Simulation summary

- kyanite-type Al2GeO5 [P-1]: r²SCAN Cv (T = 50 K) 6.4 J/(mol K), Cv (T = 100 K) 31.2 J/(mol K), Cv (T = 200 K) 90.4 J/(mol K), Cv (T = 298 K) 129.6 J/(mol K), Cv (T = 600 K) 176.0 J/(mol K), Cv (T = 1000 K) 190.4 J/(mol K)
- BaY₂Te₄ [Pnma]: r2SCAN+rVV10 Cv (T = 50 K) 91.7 J/(mol K), Cv (T = 100 K) 143.5 J/(mol K), Cv (T = 200 K) 165.9 J/(mol K), Cv (T = 298 K) 170.8 J/(mol K), Cv (T = 600 K) 173.6 J/(mol K), Cv (T = 1000 K) 174.3 J/(mol K)
- pseudowollastonite (CaSiO3) [C2/c]: r²SCAN Cv (T = 50 K) 12.5 J/(mol K), Cv (T = 100 K) 36.5 J/(mol K), Cv (T = 200 K) 68.0 J/(mol K), Cv (T = 298 K) 85.5 J/(mol K), Cv (T = 600 K) 110.0 J/(mol K), Cv (T = 1000 K) 118.5 J/(mol K) [experiment: CaSiO3 (phase not stated): heat capacity = 85.27 J/(mol K) (single crystal, 298 K)]
- Cu3TaTe2S2 [Cmm2]: r²SCAN Cv (T = 50 K) 68.0 J/(mol K), Cv (T = 100 K) 129.6 J/(mol K), Cv (T = 200 K) 173.6 J/(mol K), Cv (T = 298 K) 186.4 J/(mol K), Cv (T = 600 K) 196.0 J/(mol K), Cv (T = 1000 K) 198.4 J/(mol K)
- SrAl2P2 [P63/mmc]: r²SCAN Cv (T = 50 K) 20.5 J/(mol K), Cv (T = 100 K) 56.5 J/(mol K), Cv (T = 200 K) 96.0 J/(mol K), Cv (T = 298 K) 110.0 J/(mol K), Cv (T = 600 K) 120.5 J/(mol K), Cv (T = 1000 K) 123.5 J/(mol K)
- SrFe2(SeO3)4 [P2/m]: r2SCAN+U Cv (T = 50 K) 72 J/(mol K), Cv (T = 100 K) 173 J/(mol K), Cv (T = 200 K) 296 J/(mol K), Cv (T = 298 K) 363 J/(mol K), Cv (T = 600 K) 437 J/(mol K), Cv (T = 1000 K) 460 J/(mol K)
- 2H-NbSe₂: r2SCAN+rVV10 Cv (T = 50 K) 18.3 J/(mol K), Cv (T = 100 K) 45.0 J/(mol K), Cv (T = 200 K) 64.8 J/(mol K), Cv (T = 298 K) 69.9 J/(mol K), Cv (T = 600 K) 73.5 J/(mol K), Cv (T = 1000 K) 74.4 J/(mol K) [experiment: heat capacity = 73.52 J/(mol K) (298.15 K)]
- thiospinel CuRh₂S₄: r²SCAN Cv (T = 50 K) 28.7 J/(mol K), Cv (T = 100 K) 79.1 J/(mol K), Cv (T = 200 K) 135.8 J/(mol K), Cv (T = 298 K) 154.7 J/(mol K), Cv (T = 600 K) 169.4 J/(mol K), Cv (T = 1000 K) 172.9 J/(mol K)
- Cs₃Cr₂Cl₉ [P6₃/mmc]: r2SCAN+U+rVV10 Cv (T = 50 K) 130 J/(mol K), Cv (T = 100 K) 230 J/(mol K), Cv (T = 200 K) 305 J/(mol K), Cv (T = 298 K) 328 J/(mol K), Cv (T = 600 K) 343 J/(mol K), Cv (T = 1000 K) 347 J/(mol K)
- Sr3Al2Ge2 [Immm]: r²SCAN Cv (T = 50 K) 65.8 J/(mol K), Cv (T = 100 K) 121.1 J/(mol K), Cv (T = 200 K) 156.1 J/(mol K), Cv (T = 298 K) 165.2 J/(mol K), Cv (T = 600 K) 172.2 J/(mol K), Cv (T = 1000 K) 173.6 J/(mol K)
- NaTbP₂S₆ [P-1]: r²SCAN Cv (T = 50 K) 61 J/(mol K), Cv (T = 100 K) 126 J/(mol K), Cv (T = 200 K) 187 J/(mol K), Cv (T = 298 K) 214 J/(mol K), Cv (T = 600 K) 239 J/(mol K), Cv (T = 1000 K) 245 J/(mol K)
- Cr2AlC [R3m]: r²SCAN Cv (T = 50 K) 4.8 J/(mol K), Cv (T = 100 K) 27.2 J/(mol K), Cv (T = 200 K) 60.8 J/(mol K), Cv (T = 298 K) 77.2 J/(mol K), Cv (T = 600 K) 92.8 J/(mol K), Cv (T = 1000 K) 97.2 J/(mol K) [experiment: Cr2AlC (P63/mmc): heat capacity = 84 J/(mol K) (ceramic, 298 K)]
- ZrV₃O₉ [Cc]: r2SCAN+U Cv (T = 50 K) 49 J/(mol K), Cv (T = 100 K) 112 J/(mol K), Cv (T = 200 K) 195 J/(mol K), Cv (T = 298 K) 239 J/(mol K), Cv (T = 600 K) 294 J/(mol K), Cv (T = 1000 K) 312 J/(mol K)
- LiNiO₂ [C2/m]: r2SCAN+U Cv (T = 50 K) 3.6 J/(mol K), Cv (T = 100 K) 20.4 J/(mol K), Cv (T = 200 K) 56.0 J/(mol K), Cv (T = 298 K) 74.8 J/(mol K), Cv (T = 600 K) 92.4 J/(mol K), Cv (T = 1000 K) 96.8 J/(mol K)
- C₁₂H₁₆MgO₈ [P2₁/c]: r2SCAN+rVV10 Cv (T = 50 K) 67 J/(mol K), Cv (T = 100 K) 155 J/(mol K), Cv (T = 200 K) 270 J/(mol K), Cv (T = 298 K) 359 J/(mol K), Cv (T = 600 K) 574 J/(mol K), Cv (T = 1000 K) 718 J/(mol K)
- Ag₂ScInO₄ [P-3m1]: r²SCAN Cv (T = 50 K) 41.6 J/(mol K), Cv (T = 100 K) 79.2 J/(mol K), Cv (T = 200 K) 134.4 J/(mol K), Cv (T = 298 K) 162.4 J/(mol K), Cv (T = 600 K) 188.8 J/(mol K), Cv (T = 1000 K) 195.2 J/(mol K)
- Sr₂InAlO₅ [Cmc2₁]: r²SCAN Cv (T = 50 K) 30.6 J/(mol K), Cv (T = 100 K) 78.3 J/(mol K), Cv (T = 200 K) 145.8 J/(mol K), Cv (T = 298 K) 178.2 J/(mol K), Cv (T = 600 K) 210.6 J/(mol K), Cv (T = 1000 K) 219.6 J/(mol K)
- BaPt₄As₆ [C2/c]: r²SCAN Cv (T = 50 K) 79 J/(mol K), Cv (T = 100 K) 173 J/(mol K), Cv (T = 200 K) 240 J/(mol K), Cv (T = 298 K) 257 J/(mol K), Cv (T = 600 K) 271 J/(mol K), Cv (T = 1000 K) 273 J/(mol K)
- Bi2FeSnO6 [P21/c]: r2SCAN+U Cv (T = 50 K) 48 J/(mol K), Cv (T = 100 K) 104 J/(mol K), Cv (T = 200 K) 176 J/(mol K), Cv (T = 298 K) 208 J/(mol K), Cv (T = 600 K) 238 J/(mol K), Cv (T = 1000 K) 245 J/(mol K)
- YCu2ScTe4 [P2/m]: r2SCAN+rVV10 Cv (T = 50 K) 88.8 J/(mol K), Cv (T = 100 K) 152.8 J/(mol K), Cv (T = 200 K) 185.6 J/(mol K), Cv (T = 298 K) 192.8 J/(mol K), Cv (T = 600 K) 197.6 J/(mol K), Cv (T = 1000 K) 199.2 J/(mol K)
- Rb₂PdF₄ [P4/mmm]: r²SCAN Cv (T = 50 K) 60.9 J/(mol K), Cv (T = 100 K) 103.6 J/(mol K), Cv (T = 200 K) 141.4 J/(mol K), Cv (T = 298 K) 156.1 J/(mol K), Cv (T = 600 K) 169.4 J/(mol K), Cv (T = 1000 K) 172.9 J/(mol K)
- Bi₂MgPtO₆ [P2₁/c]: r²SCAN Cv (T = 50 K) 40 J/(mol K), Cv (T = 100 K) 89 J/(mol K), Cv (T = 200 K) 163 J/(mol K), Cv (T = 298 K) 200 J/(mol K), Cv (T = 600 K) 235 J/(mol K), Cv (T = 1000 K) 244 J/(mol K)
- MgHgSe₂ [P1]: r2SCAN+rVV10 Cv (T = 50 K) 42.4 J/(mol K), Cv (T = 100 K) 69.6 J/(mol K), Cv (T = 200 K) 89.2 J/(mol K), Cv (T = 298 K) 94.8 J/(mol K), Cv (T = 600 K) 98.4 J/(mol K), Cv (T = 1000 K) 99.2 J/(mol K)
- delafossite AgScO2 [R-3m]: r²SCAN Cv (T = 50 K) 18.4 J/(mol K), Cv (T = 100 K) 36.4 J/(mol K), Cv (T = 200 K) 65.2 J/(mol K), Cv (T = 298 K) 80.0 J/(mol K), Cv (T = 600 K) 94.0 J/(mol K), Cv (T = 1000 K) 97.6 J/(mol K)